Simulation summary

* F1 I2 K1 O5 (Pc): r2SCAN+rVV10 unit cell volume 316.8 Å³, number of formula units Z 2
* Fe1 Ir1 Zn6 (Pmm2): optPBE-vdW (remark: not the ground state) unit cell volume 112.7 Å³, number of formula units Z 1
* LiTaO3 (P4/mbm): r²SCAN unit cell volume 113.5 Å³, number of formula units Z 2
* Fe3 Ni12 Pd1 (P4/mmm): PET-OMat-S (machine-learned potential) unit cell volume (16 atoms) 180.1 Å³